Simulation summary

compound; space group; theory; harmonic mean of the directional hole effective masses [m_0]
rhombohedral HgMg3Se2Te2; R3m, rhombohedral; DFT (r2SCAN); 0.263